DFT results

| Formula | Space group | Method | Result |
|---|---|---|---|
| NbNi6Al | Pmm2, orthorhombic | DFT (r2SCAN) | unit cell volume 92.32 Å³; number of formula units Z 1; volume per atom 11.54 Å³ |
| Sr4CoN3 | P-6m2 | DFT (r2SCAN) | unit cell volume (Z = 1) 194.1 Å³ |
| Mn2VSbO6 | P1, triclinic | r2SCAN+U | unit cell volume 114.9 Å³; number of formula units Z 1 |
| LaSbN2Br2 | Pmm2, orthorhombic | PBE+D3(BJ) | unit cell volume (Z = 1) 143.0 Å³ |
| CaLaAu2As2 | P-3m1, trigonal | DFT (r2SCAN) | unit cell volume (Z = 1) 139.6 Å³; volume per atom 23.26 Å³ |
| Cu8Ga | I4/mmm, tetragonal | DFT (r2SCAN) | unit cell volume (Z = 2) 211.5 Å³; volume per atom 11.75 Å³ |
| NiAgAl3 | Cm, monoclinic | PET-OMat-S (machine-learned potential) | unit cell volume 153.2 Å³; number of atoms in the cell 10 |
| Ca5Bi2O2 | P4/mmm, tetragonal | MS-B86bl | unit cell volume (9 atoms) 225.9 Å³; volume per atom 25.10 Å³ |
| 27R-SiC | - | GFN1-xTB (tight binding) | unit cell volume (hexagonal axes, 54 atoms) 609.8 Å³ |
| Pt5Au | Cmmm, orthorhombic | DFT-PBEsol | unit cell volume 183.8 Å³; number of atoms in the cell 12 |
| ZrNi15Zn4 | P4/mmm, tetragonal | DFT (r2SCAN) | unit cell volume (Z = 1) 227.8 Å³ |
| Al2InP3 | P6322, hexagonal | PBEsol+D3(BJ) | unit cell volume (Z = 2) 204.9 Å³ |